DFT results

InPtNi2 in P4/mmm was studied in r2SCAN+SOC, where its orbital moments (spins along c, Pt) equals 0.019 μB and its orbital moments (spins along a, Pt) equals 0.041 μB.

Within r2SCAN+SOC, AuMoV2 in P4/nmm is found to have an orbital moments (spins along a, Au) of 0.002 μB.

Within r2SCAN+SOC, Cu2PtPd9 in P4/mmm is found to have an orbital moments (spins along c, Cu) of 0.005 μB.

Co2TaTi in P4/mmm was studied in r2SCAN+SOC, where its orbital moments (spins along c, Co) equals 0.067 μB and its orbital moments (spins along a, Co) equals 0.068 μB.

AuMnLa2N in P4/mmm was studied in r2SCAN+SOC, where its orbital moments (spins along [110], Au) equals -0.001 μB.

Al3FeHf2 in P63/mmc was studied in r2SCAN+SOC, where its orbital moments (spins along c, Fe) equals 0.084 μB and its orbital moments (spins along [120], Fe) equals 0.076 μB.

Within r2SCAN+SOC, V2NiRu in P4/mmm is found to have an orbital moments (spins along c, V) of -0.004 μB, an orbital moments (spins along a, V) of -0.001 μB and an orbital moments (spins along a, Ni) of 0.014 μB.

Pt3Co2Cr in Cmmm was studied in r2SCAN+SOC, where its orbital moments (spins along a, Cr) equals 0.059 μB.

Within r2SCAN+SOC, Mn2CrV in P4/mmm is found to have an orbital moments (spins along c, V) of -0.022 μB and an orbital moments (spins along a, V) of -0.021 μB.

Within r2SCAN+SOC, Y2CoIrAl in Imm2 is found to have an orbital moments (spins along c, Co) of 0.066 μB and an orbital moments (spins along b, Co) of 0.094 μB.

Within r2SCAN+SOC, VNbHf in Imma is found to have an orbital moments (spins along c, V) of -0.040 μB.

Within r2SCAN+SOC, NiCoSrSi2 in I-4m2 is found to have an orbital moments (spins along c, Ni) of 0.013 μB and an orbital moments (spins along a, Ni) of 0.003 μB.